{"formula": "CrAs₂ (chromium diarsenide)", "sg": "C2/m, monoclinic", "case": "+1.5% uniaxial deformation along [001]", "xc": "HSEsol", "average volume per atom [Å^3/atom]": 14}
{"formula": "(1 0 0) BaAg₂Te₂ surface", "sg": "Pnma, orthorhombic", "case": "Ba-terminated, with Te beneath, from the bulk band edges", "xc": "HSE", "E_vac − E_CBM [eV]": 2.4}
{"formula": "Hf₃Pb", "sg": "Pm3̄m, cubic", "xc": "HISS", "softest optical mode frequency at q = 0 (negative if unstable) [cm-1]": 94.48}
{"formula": "Ge₀.₃₂Se₀.₂₉Te₀.₂₈Sn₀.₁₁ glass", "xc": "r2SCAN+rVV10", "remark": "a learned potential made the glass", "isochoric specific heat capacity from harmonic phonons at 500 K [J g⁻¹ K⁻¹]": 0.259, "isochoric specific heat capacity from harmonic phonons at 600 K [J g⁻¹ K⁻¹]": 0.260}
{"formula": "ordered Mg₀.₅Zn₁.₅Ir", "sg": "Cmmm, orthorhombic", "xc": "r²SCAN", "bare Drude plasma energy [eV]": 5.24, "minimum Drude plasma frequency over polarization directions [eV]": 4.57, "position of the lowest plasmon resonance [eV]": 17.71, "localized surface plasmon resonance quality factor −ε1/ε2 at 633 nm": 0.06, "solar absorptance of an opaque sample [%]": 44, "visible transmittance T_vis at a film thickness of 10 nm [%]": 27}
{"formula": "PdBr₂ (palladous bromide)", "sg": "P2₁/c, monoclinic", "xc": "r2SCAN+rVV10", "max. principal κL (300 K, BTE, r2SCAN) [W/m·K]": 1.98}
{"formula": "Y₂Pd₃AuSi₄", "sg": "P4̄m2, tetragonal", "xc": "r²SCAN", "Y-site Vzz [×10²¹ V/m²]": 2.32, "electric field gradient asymmetry η at the yttrium nucleus": 0.28}
{"formula": "BaCoIrO₆", "sg": "P312, trigonal", "xc": "r2SCAN+U", "Ba-site Vzz [×10²¹ V/m²]": -5.64, "electric field gradient asymmetry η at the barium nucleus": 0.13, "magnitude of the Ba quadrupole coupling constant [MHz]": 32.2, "highest ν_NQR(Ba) [MHz]": 16.2, "Co-site Vzz [×10²¹ V/m²]": 1.52, "electric field gradient asymmetry η at the cobalt nucleus": 0.35}